DFT results

At the r2SCAN meta-GGA level, TiRhSn (space group P63/mmc) shows a real part of the dielectric function at 633 nm of -0.97 and an ε″(633 nm) of 17.
According to HSE06 hybrid DFT, La on Zr's site next to interstitial H in ZrSiO4 (space group I41/amd) has a metastable trap level Et − Ev (+2/+1) of 0.18 eV, a metastable trap depth Ec − Et (+2/+1) of 6.27 eV, a metastable trap level Et − Ev (+1/0) of 0.09 eV, a metastable trap depth Ec − Et (+1/0) of 6.36 eV, a metastable trap level Et − Ev (0/-1) of 6.01 eV and a metastable trap depth Ec − Et (0/-1) of 0.45 eV.
At the r2SCAN meta-GGA level, Ag3CuF8 (space group R-3m) shows an average self-force constant of Ag of 149 N/m, an average self-force constant of Cu of 345 N/m and an average self-force constant of F of 91 N/m.
According to r²SCAN+SOC, alpha-lithium amide has a valence-band spin splitting of 0.00 meV and a magnitude of the conduction-band spin splitting of 0.00 meV.
At the HSE06 hybrid DFT level, sodium cobalt pyrophosphate (space group P42/mnm) shows a theoretical Eg of 5.14 eV.
According to HSE06+SOC, mobile electrons in La3SnO6 (space group Cmc21) has a maximum power factor per unit relaxation time (PF/τ) at 600 K of 0.17 ×10¹⁰ W/(m K² s) and a maximum power factor per unit relaxation time (PF/τ) at 900 K of 0.0081 ×10¹⁰ W/(m K² s).
At the r2SCAN meta-GGA level, the ordered PbSn0.5Ge0.5Te2(011) surface (space group P1) shows a surface energy of 0.24 J m⁻².
At the r²SCAN+rVV10 level, AuSbTe2 (space group R-3m) shows a lightness in the CIE L*a*b* color space of 93, an a* of 0.00, a CIELAB b* (+ yellow, − blue) of 0.00 and a chroma in the CIE L*a*b* colour space of 1.